Computed values

r2SCAN+rVV10 predicts that monoclinic AsHRb2Zn in P2_1/m has a density-of-states mass of conduction electrons of 0.68 m0, a conduction band effective density of states N_c at 300 K of 1.4e+19 cm^-3, a splitting between the lowest and second-lowest conduction bands of 0.34 eV, a m_h of 1.7 m0, a density-of-states mass m_d* for holes of 6.7 m0 and a N_v at 300 K of 4.3e+20 cm^-3. r2SCAN+rVV10 predicts that K2SeCl8 in C2/m has a density-of-states mass of conduction electrons of 3.1 m0, a conduction band effective density of states N_c at 300 K of 1.4e+20 cm^-3, a splitting between the lowest and second-lowest conduction bands of 0.98 eV, a m_h of 3.1 m0, a density-of-states mass m_d* for holes of 5.7 m0 and a N_v at 300 K of 3.4e+20 cm^-3.